CuPtLa<sub>3</sub> (P-1, #2) by r2SCAN meta-GGA -> formation energy relative to the convex hull 81 meV atom⁻¹, cohesive energy 4.82 eV per atom, density of states at the Fermi level 0.75 per eV per atom, γ<sub>band</sub> 8.80 mJ/(mol K²), density 7.71 g/cm^3, formation enthalpy with spin-orbit coupling -0.532 eV per atom